First-principles data

[r2SCAN+rVV10] CH2N4O (space group P41212): energy above the convex hull = 272 meV atom⁻¹, E_coh = 4.48 eV/atom, D_calc = 1.81 g/cm³
[r2SCAN+rVV10] Cr5KTe8 (space group C2/m, monoclinic): plasma frequency = 0.94 eV, Fermi velocity vF (rms) = 1.86 ×10⁵ m/s, bulk resistivity × electron mean free path = 114 ×10⁻¹⁶ Ω m², smallest principal plasma frequency = 0.68 eV, maximum plasma frequency = 1.12 eV, ρλ along the most favorable axis = 86.8 ×10⁻¹⁶ Ω m²
[r2SCAN] Cu4LaAs3 (space group P4/mmm, tetragonal): width of the photon-energy range with hyperbolic dispersion = 0.00 eV, average imaginary part of the interband relative permittivity (800–2500 nm) = 26
[r2SCAN+rVV10 shifted to the HSE06 gap] Hg(AsF6)F (space group P21/c): photon energy at which the direct absorption coefficient reaches 1 μm⁻¹ = 5.35 eV, calculated blueshift of the absorption onset from the bandgap = 0.76 eV, photon energy at which the direct absorption coefficient reaches 10 μm⁻¹ = 6.15 eV, direct-transition absorption coefficient α(589 nm) = 0.00 per μm, theoretical maximum power conversion efficiency of a 0.5 μm thick solar cell from direct absorption = 0.0 %
[r2SCAN] Pb2P3O10 (space group Cm, monoclinic): calculated band-gap energy = 0.0 eV
[r2SCAN] Nb2CaO6 (space group C2/m, monoclinic): energy separation between the two highest valence bands = 0.06 eV
[r2SCAN+U] CoBi3O7 (space group Ama2, orthorhombic): EFG tensor eigenvalue Vzz for Co = 2.59 ×10²¹ V/m², electric field gradient asymmetry η at the cobalt nucleus = 0.56, magnitude of the Co quadrupole coupling constant = 26.4 MHz, highest Co NQR frequency = 5.46 MHz
[r2SCAN+rVV10] Bi2Ga (space group P6/mmm, hexagonal): Ga-4s N(EF) per eV per Ga atom = 0.057, Ga-4p N(EF) per eV per Ga atom = 0.39, Bi-6s N(EF) per eV per Bi atom = 0.046, Bi-6p N(EF) per eV per Bi atom = 0.41
[r2SCAN and r2SCAN+rVV10] γ-In2Se3 (remark: signs depend on the cell's orientation): EO coefficient r33 = 3.52 pm/V, EO coefficient r13 = -1.95 pm/V, EO coefficient r51 = -0.73 pm/V, EO coefficient r41 = 0.04 pm/V
[r2SCAN] Fe21Mn2B6 (space group Fm-3m, cubic): slope of ln(magnetic moment) vs. ln(volume) = 1.01
[r2SCAN] Pd5NiSe8 (space group F-43m, cubic): elastic modulus c11 = 126 GPa, elastic modulus c12 = 84.0 GPa, elastic modulus c44 = 21.5 GPa
[r2SCAN+rVV10 shifted to the HSE06 gap] Pb3SrS4 (space group Cmmm, orthorhombic): index of refraction along a at a wavelength of 589 nm = 3.71, b-axis refractive index at 589 nm = 3.68, refractive index along the c axis at 589 nm = 3.72
[r2SCAN+U] NaFe2(HPO4)(PO4) (space group P-1), at 300 K: cubic anharmonic force as a percentage of the harmonic force at classical thermal displacements = 15, percentage contribution of four-phonon processes to the scattering of heat-carrying phonons = 22, coherence contribution to lattice thermal conductivity in percent = 34
[r2SCAN+rVV10] Ni3P2Se8 (space group P-3m1), at 600 K: cubic anharmonic force as a percentage of the harmonic force at classical thermal displacements = 28, percentage contribution of four-phonon processes to the scattering of heat-carrying phonons = 11, coherence contribution to lattice thermal conductivity in percent = 13
[r2SCAN+rVV10] Sb3As (space group Pmm2, orthorhombic): DOS at the Fermi level (SOC included) = 0.09 per eV per atom
[r2SCAN] Hg3AgSbO6 (space group R-3c, rhombohedral): energy above the convex hull = 16 meV atom⁻¹, E_coh = 2.91 eV/atom, D_calc = 9.08 g/cm³, formation energy E_f calculated with spin–orbit coupling (SOC) = -0.742 eV/atom